Simulation summary

Crystal  Symmetry  Case  Functional  Remark  Result
rhombohedral LaH<sub>2</sub>Br  R-3m, No. 166  P = 3 GPa  HSE06+BSE  doubtful  binding energy of the lowest direct exciton 0.488 eV; energy of the lowest bright exciton 3.263 eV; refractive index at 589 nm with excitons 2.395
rhombohedral InSn<sub>4</sub>Te<sub>5</sub>  R-3m, No. 166  -  r²SCAN+rVV10  -  states at the Fermi level 0.31 per eV per atom